Computed values

| compound | symmetry | method | result |
|---|---|---|---|
| tetragonal CrZrF6 | I4/mmm, No. 139 | HSE06 | calculated least direct gap 3.83 eV |
| YSiAsO6 | P312 | r2SCAN | formation energy -2.7 eV/atom |
| Hf2ZrNi4Sb4 | I-42m | r2SCAN | rms displacement at 298 K (Sb, c) 0.067 Å; rms displacement at 298 K (Sb, perpendicular to c) 0.069 Å |
| titanium digermanide/aluminum arsenide (001) metal-semiconductor junction | - | r2SCAN | interface energy 1.03 J/m² |